First-principles data

- ScPtAl4Ge2 (space group R-3m): DFT-r2SCAN quadrupole coupling size (Ge) 4.51 MHz, highest NQR line (Ge) 0.751 MHz
- MgAg$_{2}$Au$_{2}$Ga intermetallic (space group #26): DFT-r2SCAN quadrupole coupling size (Ga) 34.9 MHz, highest NQR line (Ga) 17.8 MHz
- HfZrCu$_{3}$ intermetallic (space group #63): DFT-r2SCAN quadrupole coupling size (Zr) 12.7 MHz, highest NQR line (Zr) 3.72 MHz
- Ca$_{2}$Ni$_{2}$GaC (calcium nickel gallium carbide) (space group #71): DFT-r2SCAN quadrupole coupling size (Ni) 15.2 MHz, highest NQR line (Ni) 7.67 MHz, field gradient Vzz (Ga) -13.5 ×10²¹ V/m², field gradient's asymmetry (Ga) 0.82, quadrupole coupling size (Ga) 56.0 MHz, highest NQR line (Ga) 31.0 MHz
- BrI (space group #63): r2SCAN+rVV10 quadrupole coupling size (Br) 359 MHz, highest NQR line (Br) 187 MHz
- ScTi$_{2}$ZnC (scandium titanium zinc carbide) (space group #123): DFT-r2SCAN quadrupole coupling size (Ti) 81.5 MHz, highest NQR line (Ti) 17.4 MHz, field gradient Vzz (Zn) 0.58 ×10²¹ V/m², field gradient's asymmetry (Zn) 0.00, quadrupole coupling size (Zn) 1.70 MHz, highest NQR line (Zn) 0.510 MHz
- SrCoSn$_{3}$ intermetallic (space group #107): DFT-r2SCAN quadrupole coupling size (Co) 12.2 MHz, highest NQR line (Co) 2.60 MHz
- SrMgPdAg intermetallic (space group #160): DFT-r2SCAN quadrupole coupling size (Mg) 11.5 MHz, highest NQR line (Mg) 3.44 MHz, field gradient Vzz (Pd) 4.49 ×10²¹ V/m², field gradient's asymmetry (Pd) 0.00, quadrupole coupling size (Pd) 71.7 MHz, highest NQR line (Pd) 21.5 MHz
- RbScSe4 (space group P4/nbm): r2SCAN+rVV10 quadrupole coupling size (Sc) 6.53 MHz, highest NQR line (Sc) 1.40 MHz, field gradient Vzz (Se) 52.2 ×10²¹ V/m², field gradient's asymmetry (Se) 0.18
- Ni5Ga2Sb (space group I4/mmm): DFT-r2SCAN quadrupole coupling size (Sb) 53.2 MHz, highest NQR line (Sb) 16.0 MHz